Simulation summary

Crystal & Space group & Case & Method & Remark & Result \\
\hline
BaAl4Sb2O12 & I4/m & free holes & HSE06 + spin-orbit coupling & - & absolute Seebeck coefficient S(T = 600 K) at doping level N = 1e+18 cm⁻³ 668 μV/K; absolute Seebeck coefficient S(T = 600 K) at doping level N = 1e+19 cm⁻³ 470 μV/K; absolute Seebeck coefficient S(T = 600 K) at doping level N = 1e+20 cm⁻³ 274 μV/K; absolute Seebeck coefficient S(T = 600 K) at doping level N = 1e+21 cm⁻³ 90 μV/K \\
SiO2/Si(001):P_Si, interface site, graded model & - & 1.69×10¹⁴ per cm² & DFT (r2SCAN) & energies inside the oxide are probably several eV too high; an idealized interface; this method failed its lab check & relative energy (O site in bulk-like SiO2 vs. main interface site) 1.31 eV \\
Rb2YScSe4 & P2/m & - & DFT (r2SCAN) & - & average volume per atom 29.2 Å³/atom \\
Cd2Si3Se6S2 & P2 & - & hybrid DFT (HSE06) & - & theoretical bandgap 3.03 eV \\